Calculated properties

Rb6Au2I3Br (C2/m) | r2SCAN | RMS displacement per Cartesian direction of Au atoms at 0 K 5.1 pm | RMS displacement per Cartesian direction of Au atoms at 300 K 20.1 pm
kesterite-type Cu2ZnSnS4 | r2SCAN | RMS displacement per Cartesian direction of S atoms at 0 K 5.0 pm | RMS displacement per Cartesian direction of S atoms at 300 K 9.3 pm | RMS displacement per Cartesian direction of Cu atoms at 0 K 5.3 pm | RMS displacement per Cartesian direction of Cu atoms at 300 K 12.4 pm | RMS displacement per Cartesian direction of Zn atoms at 0 K 4.8 pm | RMS displacement per Cartesian direction of Zn atoms at 300 K 10.6 pm